First-principles data

B2 FeCo in Pm-3m
functional: GGA-PBE
unit-cell volume: 23.15 Å³
number of atoms in the cell: 2
volume per atom: 11.58 Å³

KAl2GeAs in P-3m1
functional: r²SCAN+rVV10
unit-cell volume: 240.5 Å³
number of atoms in the cell: 10

FeAlAs₂O₈ in Pmmm
functional: r²SCAN+U
unit-cell volume (Z = 1): 113.0 Å³

MgBeH4 in Pnma
functional: r²SCAN
unit-cell volume (Z = 4): 218.4 Å³